First-principles data

crystal; space group; method; second-order elastic constant C44 [GPa]; second-order elastic constant C55 [GPa]; second-order elastic constant C66 [GPa]
Hf2Zr3In3; Immm; DFT (r2SCAN); 30.0; 72.7; 88.6